Compound, Symmetry, Method, Result
Y3Co4Ga4, I-43m, r2SCAN meta-GGA, volume of the conventional unit cell 385.2 Å³; number of formula units Z 2; volume per atom 17.51 Å³
hexagonal MgB2, -, GGA-PBEsol, volume of the conventional unit cell 28.40 Å³; number of formula units Z 1; volume per atom 9.466 Å³
LaScO3, P21/m, r2SCAN meta-GGA, volume of the conventional unit cell (10 atoms) 159.1 Å³
BAlAs2, Pmn21, r2SCAN meta-GGA, volume of the conventional unit cell 143.8 Å³; number of atoms in the cell 8; volume per atom 17.97 Å³
Li2AgSi2, I41/amd, r2SCAN meta-GGA, volume of the conventional unit cell 313.2 Å³; number of atoms in the cell 20
YCoSn, Pnma, GGA-PBE, volume of the conventional unit cell (12 atoms) 245.9 Å³
LaGdO3, P3m1, GGA-PBEsol, volume of the conventional unit cell (Z = 1) 74.58 Å³; volume per atom 14.92 Å³
NiMoO3, P21/m, r²SCAN+U, volume of the conventional unit cell 224.8 Å³; number of formula units Z 4; volume per atom 11.24 Å³
Ba2Ag4InSn3, P-4m2, r2SCAN meta-GGA, volume of the conventional unit cell 268.3 Å³; number of atoms in the cell 10
MgO, P42/mnm, r2SCAN meta-GGA, volume of the conventional unit cell (Z = 4) 98.34 Å³
In2PAs, P3m1, GGA-PBE, volume of the conventional unit cell 112.6 Å³; number of formula units Z 1
NaLiZnO2, P3m1, vdW-DF, volume of the conventional unit cell (5 atoms) 58.00 Å³
CdZr3C2, P63/mmc, PET-OMat-S (machine-learned potential), volume of the conventional unit cell 200.5 Å³; number of atoms in the cell 12
Ni2ZnSb, Fm-3m, r2SCAN meta-GGA, volume of the conventional unit cell (Z = 4) 217.9 Å³; volume per atom 13.62 Å³
Sc13Ge16, Cmcm, r2SCAN meta-GGA, volume of the conventional unit cell (116 atoms) 2188 Å³; volume per atom 18.86 Å³
La4LuIrPb2, I4/mcm, r2SCAN meta-GGA, volume of the conventional unit cell (Z = 4) 984.0 Å³